DFT results

At the r²SCAN+rVV10 level, a C₁₂H₈Ca₂O₆(011) slab (space group P2₁/c) (outermost layer HO (out of CHO), subsurface H (out of CH), Ca, O, HO, H and O, from the bulk band edges) shows a surface electron affinity of 3.05 eV.
At the r2SCAN level, TiNiRuRh (space group Pmmm) shows a states at the Fermi level of 0.89 per eV per atom.